Simulation summary

At the DFT (r2SCAN) level, Ba2Mg16Zn (R3m) shows an electron population outside the atomic regions per formula unit of 0.97.